A Co substitutional on Mg in tetragonal InMg$_2$AgS$_4$ (I-42m, tetragonal) (in the growth that favours it most) was studied in r²SCAN with HSE06 band edges, where its ΔH$_f$ (E$_F$ = E$_{VBM}$ + E$_g$/2) equals 0.17 eV. A missing O atom in orthorhombic Li$_4$CaB$_2$O$_6$ (Pnnm, orthorhombic) (site 4g at 0.07 0.65 0, in the growth that favours it most) was studied in r²SCAN with HSE06 band edges (remark: further charges may be stable), where its ΔH$_f$ (E$_F$ = E$_{VBM}$ + E$_g$/2) equals 1.52 eV. Within r²SCAN with HSE06 band edges, the N_O defect in trigonal CsTa₃O₆(SeO₃)₂ (P3̄m1) (site 6i at 0.49 0.51 0.82, in the growth that favours it most) (remark: further charges may be stable) is found to have a ΔH$_f$ (E$_F$ = E$_{VBM}$ + E$_g$/2) of 3.81 eV. A missing Ba atom in monoclinic Ba$_3$As$_{14}$ (P2$_1$/c, monoclinic) (site 4e at 0.18 0.16 0.37, in the growth that favours it most) was studied in r²SCAN+rVV10 with HSE06 band edges (remark: further charges may be stable), where its ΔH$_f$ (E$_F$ = E$_{VBM}$ + E$_g$/2) equals 1.48 eV. Within r²SCAN+rVV10 with HSE06 band edges, interstitial Te in tetragonal Al$_2$CaTe$_4$ (P4/nbm, tetragonal) (in the growth that favours it most) is found to have a ΔH$_f$ (E$_F$ = E$_{VBM}$ + E$_g$/2) of 1.29 eV. Within r²SCAN+rVV10 with HSE06 band edges, a Sn substitutional on Sb in rhombohedral GeSb$_2$Te$_4$ (R3m, rhombohedral) (site 3a at 0 0 0.48, in the growth that favours it most) (remark: Its formation energy is below zero at every Fermi level, so either the crystal takes up this defect in bulk, or a competing phase that would limit it isn't listed) is found to have a ΔH$_f$ (E$_F$ = E$_{VBM}$ + E$_g$/2) of -0.32 eV. Within r²SCAN+rVV10 with HSE06 band edges, an O substitutional on As in rhombohedral In$_4$HgAs$_4$Se (R3m, rhombohedral) (site 3a at 0 0 0.05, in the growth that favours it most) is found to have a ΔH$_f$ (E$_F$ = E$_{VBM}$ + E$_g$/2) of 1.25 eV. Interstitial O in alpha-SrSiO$_3$ (C2/c, monoclinic) (in the growth that favours it most) was studied in r²SCAN with HSE06 band edges, where its ΔH$_f$ (E$_F$ = E$_{VBM}$ + E$_g$/2) equals 2.19 eV.